Calculated properties

Formula & Symmetry & Case & Functional & Result \\
\hline
Nb$_3$TiZr$_2$N$_6$ & P3m1, no. 156 & neutral Zr vacancy (VZr) (site 2 of 2), 48-atom supercell & hybrid DFT (HSE06) & average DOS within approximately ±0.4 eV of the Fermi level 0.277 states/eV per atom \\
Y4AuAg3 & P4/mmm & neutral Ag vacancy (site 1 of 2), 32-atom cell & DFT (PBEsol) & average DOS within approximately ±0.4 eV of the Fermi level 0.813 states/eV per atom \\
ordered VW$_{2.5}$Mo$_{2.5}$ & C2/m, no. 12 & - & DFT (r2SCAN) & average DOS within approximately ±0.4 eV of the Fermi level 0.455 states/eV per atom \\
BiY$_6$O$_{12}$ & R-3, no. 148 & -4.5% (11-20) biaxial strain & DFT (r2SCAN) & average DOS within approximately ±0.4 eV of the Fermi level 0.481 states/eV per atom; E$_{strain}$ 46.35 meV per atom; average in-plane stress (tensile positive) -12.32 GPa \\
AlCr$_2$B$_2$ MAB phase & - & vanadium replacing Cr, dopant: V, 25% & DFT-LDA & average DOS within approximately ±0.4 eV of the Fermi level 0.680 states/eV per atom \\
Pd$_2$Pt$_3$Co$_2$ & C2/m, no. 12 & spins antiparallel between neighbouring (010) planes & DFT (PBEsol) & average DOS within approximately ±0.4 eV of the Fermi level 1.586 states/eV per atom; largest atomic spin magnetic moment 1.818 Bohr magnetons \\
La$_3$LuO & Pm-3m, no. 221 & - & hybrid DFT (HSE06) & average DOS within approximately ±0.4 eV of the Fermi level 0.725 states/eV per atom; VRH shear modulus G 30.34 GPa; E$_{Hill}$ 76.74 GPa; C$_{11}$ 82.61 GPa; C$_{12}$ 41.10 GPa; C$_{13}$ 40.29 GPa \\
Mo$_5$W$_7$ & Cmmm, no. 65 & neutral W vacancy (VW) (site 3 of 3), 24-atom supercell & WC & average DOS within approximately ±0.4 eV of the Fermi level 0.602 states/eV per atom \\
PdNi$_{11}$V$_2$Ca$_2$ & I4/mmm, no. 139 & P = 6 GPa & DFT (r2SCAN) & average DOS within approximately ±0.4 eV of the Fermi level 0.795 states/eV per atom \\
Ni$_4$La$_2$GeP$_3$ & P4mm, no. 99 & - & vdW-DF-cx & average DOS within approximately ±0.4 eV of the Fermi level 0.547 states/eV per atom \\
Ti2WMoS8 & Pmm2 & neutral S vacancy (next to 2 Ti and 1 W), 24-atom cell & optB88-vdW & average DOS within approximately ±0.4 eV of the Fermi level 0.462 states/eV per atom \\
ZrSe & P4/nmm, no. 129 & - & optB88-vdW & average DOS within approximately ±0.4 eV of the Fermi level 0.619 states/eV per atom \\